Simulation summary

## niobium molybdenum nitride (Nb3MoN4) (P-6m2)
PBEsol results
lowest optical phonon at the zone centre (negative if imaginary): 113.0 cm⁻¹
resistivity from phonons at 300 K (in the basal plane): 25.75 μΩ cm
resistivity from phonons at 300 K (along c): 104.6 μΩ cm
electron-phonon coupling constant λ: 0.421
electrons' mean free path at 300 K: 6.027 nm